Calculated properties

Within r²SCAN, Ga$_{7}$Pt$_{4}$La$_{3}$ (C2/m, monoclinic) is found to have an absorption of a small sphere in water (400 to 700 nm) of 18 μm²/μm³ and an absorption of a small sphere in water (700 to 1350 nm) of 4.2 μm²/μm³.